HSE06+SOC gives BaTe3 (P-421m) an undoped a-axis Seebeck coefficient at 900 K of -226 μV K⁻¹ and an undoped c-axis Seebeck coefficient at 900 K of -396 μV K⁻¹.

r2SCAN meta-GGA gives Ti3RuPd2 (P4/mmm) (remark: metallic, and in good metals electrons carry most of the heat) a Pugh's ratio B/G of 2.87, a longitudinal sound velocity vL of 5.58 km s⁻¹, a transverse speed of sound of 2.72 km s⁻¹, a mean sound speed of 3.06 km s⁻¹, a θ_Debye of 367 K and a κL,min of 0.99 W m-1 K-1.

r2SCAN with HSE06 band edges predicts that interstitial H in aragonite CaCO3 (Pnma) (in the growth that favours it most) has a defect formation energy at mid-gap of 1.74 eV.

r2SCAN+SOC predicts that TiCoIr2 (P4/mmm) has a magnetocrystalline anisotropy energy per unit volume of 3.05 MJ/m³ and a MAE of 1.0 meV per magnetic atom.